First-principles data

* F₂KNO [Pnma, No. 62], free carriers (electrons): r2SCAN + spin-orbit coupling (remark: The electrons are so heavy that they may hop rather than move in bands, which the calculation assumes) maximum S²σ/τ at 300 K 9.3 ×10¹⁰ W/(m K² s), maximum S²σ/τ at 600 K 11 ×10¹⁰ W/(m K² s), maximum S²σ/τ at 900 K 10 ×10¹⁰ W/(m K² s)